Computed values

rMS-RPBEl run on BaAg2SnS2Se2 (C2), Te substituting for Se, 1 in 8 (remark: doubtful: it includes the strain energy of another functional's geometry) finished: substitution energy = 0.39 eV
r²SCAN run on NiSiAsP2 (Cm) finished: imaginary part of the interband dielectric function at 0.5 eV = 13, imaginary part of the interband dielectric function at 0.75 eV = 18, imaginary part of the interband dielectric function at 1 eV = 17, imaginary part of the interband dielectric function at 1.25 eV = 14, imaginary part of the interband dielectric function at 1.5 eV = 9.5, imaginary part of the interband dielectric function at 2 eV = 14
GGA-PBEsol run on LaCo2BGe (I4mm) finished: softest optical mode frequency at q = 0 (negative if unstable) = 130.3 cm-1, e-ph resistivity at 300 K (I ∥ ab) = 47.34 uOhm cm, e-ph resistivity at 300 K (I ∥ c) = 15.28 uOhm cm, electron-phonon coupling constant λ = 0.290, mean free path of electrons at 300 K = 5.753 nm
GGA-PBEsol run on CdHgZn4O6 (P3m1) finished: E_f = -1.16 eV per atom
r2SCAN+rVV10 run on CsCrGeTe3 (P2_1/m) finished: mean combined spin moment of each Cr atom and the polarization it induces = 3 Bohr magnetons
r²SCAN run on Y2PaMoO8 (Cmmm) finished: Mo-site μ_spin magnitude (incl. SOC) = 0.48 Bohr magnetons
GGA-PBEsol run on Cs2SnGeCl2Br4 (Cm), 2 + 2 superlattice (remark: doubtful: differences from other cells or methods may come from unequal k-meshes, smearings or other settings) finished: electron band mass = 0.20 m0
r²SCAN run on Ca2HfS4 (Pbam), on the lattice of Sr2HfS4 finished: avg. NN distance r_NN = 2.653 angstrom, average distance from the Ca site to its 7 nearest neighbors = 3.019 angstrom
r²SCAN run on MgAl2Se4 (I-4) (remark: signs depend on the cell's orientation) finished: second-harmonic generation coefficient d14 = 9.28 pm/V, second-harmonic generation coefficient d31 = -2.10 pm/V
HSE06 + spin-orbit coupling run on Ca5As3F (I4/mcm), n-type carriers finished: Seebeck coefficient α for a doping density of 1e+18/cm³ at 300 K = -351 μV/K, Seebeck coefficient α for a doping density of 1e+19/cm³ at 300 K = -188 μV/K, Seebeck coefficient α for a doping density of 1e+20/cm³ at 300 K = -120 μV/K, Seebeck coefficient α for a doping density of 1e+21/cm³ at 300 K = -43 μV/K
r2SCAN+U run on Ba15AgCu8W8O48 (Pmm2) finished: atomic volume = 13.5 A^3/atom
r²SCAN run on La2IrCu3Ga4 (P-4m2) finished: spectral extent of optical hyperbolicity = 0.00 eV, average interband dielectric loss factor ε″ over the 800–2500 nm band = 43
r²SCAN run on Ca3Ga2As4 (C2/c) finished: m_h* (harmonic average over directions) = 0.240 m0, highest Γ-point phonon frequency of the simulation cell = 263.2 cm-1
HISS run on InGa3P2Sb2 (P3m1) finished: atomic volume = 25.4 A^3/atom
r²SCAN run on BaMgGa (Pnma) finished: E_f = -0.33 eV per atom
r²SCAN run on MnPt3 (I4/mmm), V_Pt^× defect finished: vacancy-induced change in total magnetic moment = 1.04 Bohr magnetons
r2SCAN with HSE06 band edges run on wolframite-type InVO4 (P2/c), interstitial H finished: FWHM at 300 K of the luminescence from hole capture by a centre of charge 0 = 0.53 eV
r2SCAN+U run on Mn5Fe(PO4)6 (P1) finished: G-modulus = 45.5 GPa, elastic modulus (E) = 123 GPa, Poisson's ratio σ = 0.35, density ρ = 3.47 g/cm^3, bulk modulus = 141 GPa, universal anisotropy index A^U = 1.8
r2SCAN+rVV10 run on CeUH2Br4 (P-6m2) finished: mean atoms-in-molecules (AIM) charge on Ce = 1.88 e, mean atoms-in-molecules (AIM) charge on U = 1.92 e, mean atoms-in-molecules (AIM) charge on H = -0.60 e, mean atoms-in-molecules (AIM) charge on Br = -0.65 e
PBEsol0 run on SiGeO4 (Cmmm) finished: calculated E_g (direct) = 5.637 eV
LDA run on Zr2Ni3 (Cmce) finished: atomic volume = 14.4 A^3/atom
r2SCAN+U run on CoCr3(PO4)6 (P1) finished: calculated E_g (insulating spin channel) = 1.86 eV
HSE run on cubic ruthenium diselenide, Br_Se defect finished: charge-state transition level (+1/0) referenced to the VBM = 1.25 eV, charge-state transition level (+1/0) under the CBM = 0.01 eV
GGA-PBEsol run on TaVCSi (P-3m1) finished: softest optical mode frequency at q = 0 (negative if unstable) = 109.3 cm-1, e-ph resistivity at 300 K (I ∥ ab) = 22.01 uOhm cm, e-ph resistivity at 300 K (I ∥ c) = 31.68 uOhm cm, electron-phonon coupling constant λ = 0.507, mean free path of electrons at 300 K = 6.033 nm